Calculated properties

At the evGW0 level, scheelite strontium tungsten oxide (on the r2SCAN structure) shows a computed Eg^dir of 7.44 eV. According to r2SCAN+rVV10, the tetragonal CuGaSe2 (110)/cubic ZnS (110) heterointerface has a barrier height for holes going from CuGaSe2 to ZnS of 1.41 eV.